DFT results

nickel silver gold carbide (Ni$_9$Ag$_2$AuC$_3$) (P$\bar{3}$m1) | DFT-PBEsol | volume of the unit cell (Z = 1): 162.6 Å³ | volume per atom: 10.84 Å³
Mg$_4$Se$_3$Te (Cm) | DFT-r2SCAN | unit cell volume: 448.7 Å³ | number of formula units Z: 2
SrTcO4I (C2/m) | r2SCAN+rVV10 | unit cell volume: 649.0 Å³ | number of formula units Z: 4
ordered Ag$_2$I$_{0.5}$Br$_2$Cl$_{0.5}$ (Cm) | DFT-r2SCAN | unit-cell volume: 536.8 Å³ | number of atoms in the cell: 20
ordered AlP$_{0.625}$Sb$_{0.375}$ (Amm2) | DFT-r2SCAN | cell volume V (32 atoms): 754.0 Å³
RbSi3As3 (Pmn21) | DFT-r2SCAN | unit cell volume (Z = 2): 374.5 Å³
La-Y-Pt compound LaYPt$_2$ (Amm2) | DFT-r2SCAN | volume of the conventional unit cell (8 atoms): 189.5 Å³ | volume per atom: 23.69 Å³
cubic arsenic(III) oxide | CHGNet 0.3.0+D3(BJ) (machine-learned potential) | unit cell volume: 1253 Å³ | number of atoms in the cell: 80 | volume per atom: 15.66 Å³
SrCaZnSi3 (Fmmm) | DFT-r2SCAN | unit-cell volume (48 atoms): 1055 Å³
C$_{28}$H$_{32}$MnN$_{10}$O$_8$ (P$\bar{1}$) | r2SCAN+rVV10 | unit cell volume (Z = 1): 739.4 Å³
NiZnAsBr (P3m1) | r2SCAN+rVV10 | unit cell volume (80 atoms): 1478 Å³
Se (C2/m) | DFT (LDA) | unit cell volume: 128.9 Å³ | number of atoms in the cell: 6
Ag2CuAl2 (Immm) | PET-MAD-S 1.6 (machine-learned potential) | unit cell volume (10 atoms): 154.5 Å³
ordered Si$_{0.5}$Ge$_{2.5}$P$_4$ (Cc) | PET-MAD-S 1.6 (machine-learned potential) | unit cell volume: 1214 Å³ | number of atoms in the cell: 56
cubic barium plumbate | DFT-r2SCAN | volume of the conventional unit cell (5 atoms): 79.41 Å³
mullite-type Al$_8$O$_5$(BO$_4$)(BO$_3$)$_3$ | DFT-r2SCAN | unit cell volume (120 atoms): 1230 Å³ | volume per atom: 10.25 Å³
HfTeH$_2$ (R3m) | MS-PBEl | cell volume V (hexagonal axes): 163.5 Å³ | number of formula units Z: 3 | volume per atom: 13.62 Å³
vanadium dioxide (I4$_1$/amd) | DFT-PBEsol | unit cell volume (Z = 4): 127.4 Å³
Ca$_2$MgTe$_2$S (Immm) | BEEF-vdW | unit cell volume (Z = 2): 342.4 Å³
ordered Ta$_{0.5}$Nb$_{0.5}$C (P$\bar{3}$m1) | DFT-PBEsol | volume of the unit cell: 103.1 Å³ | number of atoms in the cell: 8
In$_6$P$_4$SbAs (C2) | GFN1-xTB (tight binding) | cell volume V: 667.8 Å³ | number of atoms in the cell: 24
tantalum niobium nitride (TaNb$_4$N$_5$) (R$\bar{3}$m) | DFT-PBE | volume of the unit cell (hexagonal axes): 323.9 Å³ | number of formula units Z: 3
Ir-Sn compound IrSn (P2$_1$/m) | DFT-PBE | unit cell volume: 394.8 Å³ | number of atoms in the cell: 20
MgAs$_2$O$_6$ (P$\bar{3}$1m) | r2SCAN+rVV10 | unit cell volume: 88.74 Å³ | number of formula units Z: 1 | volume per atom: 9.860 Å³
lead cadmium tin selenide (PbCdSnSe$_3$) (C2) | DFT-r2SCAN | unit-cell volume: 320.6 Å³ | number of formula units Z: 2
ordered Zn$_{0.5}$Hg$_{0.5}$Te (P3m1) | Stillinger-Weber (force field) | unit cell volume (8 atoms): 247.1 Å³ | volume per atom: 30.89 Å³
cobalt platinum silicide (CoPtSi$_4$) (P4/mmm) | LAK | unit cell volume (Z = 1): 85.45 Å³
Au$_2$Ga$_2$Se$_3$Te (C2) | PET-MAD-S 1.6+D3(BJ) (machine-learned potential) | conventional cell volume: 400.1 Å³ | number of formula units Z: 2
PbP2O6 (C2/m) | DFT-HSE06 | volume of the conventional unit cell: 271.2 Å³ | number of formula units Z: 2
ZrNbMo2Si2 (Pmn21) | HISS | unit cell volume: 189.8 Å³ | number of atoms in the cell: 12
nickel palladium sulfide (Ni$_2$PdS$_4$) (Imma) | r2SCAN+rVV10 | volume of the unit cell (Z = 4): 443.0 Å³
monoclinic ZrO2 (P21/c) | DFT-r2SCAN | cell volume V (12 atoms): 141.7 Å³